Computed values

Formula & Space group & Method & Result \\
\hline
CaKClBr$_2$ & Cmcm & r2SCAN & unit-cell volume (Z = 4) 613.2 Å³; volume per atom 30.66 Å³ \\
IrTeSe & Cm & PET-OMat-S (machine-learned potential) & unit cell volume (18 atoms) 401.6 Å³ \\
C14 Ni$_3$Ti$_2$Si & - & r2SCAN & volume of the conventional unit cell (12 atoms) 148.4 Å³; volume per atom 12.37 Å³ \\
Ga4PAs2Sb & I-4 & GFN1-xTB (tight binding) & conventional cell volume 395.9 Å³; number of formula units Z 2; volume per atom 24.75 Å³ \\
sarcopside-type Ni$_3$P$_2$O$_8$ & - & r2SCAN+rVV10 & cell volume 271.2 Å³; number of formula units Z 2 \\
WSe$_3$ & P-42$_1$m & PBE & cell volume 697.7 Å³; number of atoms in the cell 16 \\
TiPtZn & Cmcm & SevenNet-l3i5 (machine-learned potential) & unit cell volume (12 atoms) 188.8 Å³ \\
Mn$_6$Si$_2$B & P-62m & r2SCAN & volume of the unit cell (9 atoms) 100.8 Å³ \\
Sn$_2$Sr$_3$Ba$_3$O$_2$ & R-3m & LAK & cell volume V (hexagonal axes) 931.2 Å³; number of formula units Z 3; volume per atom 31.04 Å³ \\
V$_2$Mo$_3$HfN$_6$ & P3m1 & PBEsol & unit cell volume 115.4 Å³; number of atoms in the cell 12; volume per atom 9.615 Å³ \\
Hf$_3$GeO$_8$ & Cm & MACE-MPA-0+D3(BJ) (machine-learned potential) & cell volume 327.7 Å³; number of atoms in the cell 24 \\
Cu2Sb-type Mn$_2$Sb & - & r2SCAN0 & unit cell volume (6 atoms) 124.8 Å³; volume per atom 20.80 Å³ \\